{"compound": "Remeika phase Sn13Co4Pr3", "method": "r²SCAN", "remark": "4f levels left out", "energy above hull [meV/atom]": 35, "states at Fermi level [per eV per atom]": 0.36, "unenhanced Sommerfeld coefficient [mJ/(mol K²)]": 17.0, "density [g/cm³]": 8.26, "formation energy with spin-orbit coupling [eV/atom]": -0.280}
{"compound": "In2CuLa", "space_group": "I4/mmm, No. 139", "method": "r²SCAN", "energy above hull [meV/atom]": 68, "cohesive energy [eV/atom]": 3.59, "states at Fermi level [per eV per atom]": 0.49, "unenhanced Sommerfeld coefficient [mJ/(mol K²)]": 4.60, "density [g/cm³]": 7.54}
{"compound": "CaLaTeSe", "space_group": "R3m", "method": "r2SCAN+rVV10", "energy above hull [meV/atom]": 66, "cohesive energy [eV/atom]": 4.95, "states at Fermi level [per eV per atom]": 0.46, "unenhanced Sommerfeld coefficient [mJ/(mol K²)]": 4.36, "density [g/cm³]": 5.39, "formation energy with spin-orbit coupling [eV/atom]": -2.031}
{"compound": "Li8PbSn2", "space_group": "R-3m", "method": "r²SCAN", "energy above hull [meV/atom]": 0.0, "cohesive energy [eV/atom]": 2.42, "states at Fermi level [per eV per atom]": 0.18, "unenhanced Sommerfeld coefficient [mJ/(mol K²)]": 4.7, "density [g/cm³]": 4.14, "formation energy with spin-orbit coupling [eV/atom]": -0.432}